DFT results

When LaCoP (I4_1md, no. 109) (biaxial ε_∥ = +0.8%, (001) plane) is calculated with PBEsol+DMFT, the Sommerfeld parameter γ is 12.132 mJ/(mol K²).
We ran r²SCAN on CaCoP (C2/m, no. 12) and found that its E above hull is 144 meV per atom, its cohesive energy is 4.17 eV per atom, its DOS at E_F is 0.43 per eV per atom, its bare linear specific-heat coefficient γ_b is 3.00 mJ/(mol K²) and its density is 3.93 g/cm3.